[DFT-r2SCAN] Ba₃PaTi₂O₉ (P-3m1): unit-cell volume = 213.2 Å³, number of formula units Z = 1, volume per atom = 14.21 Å³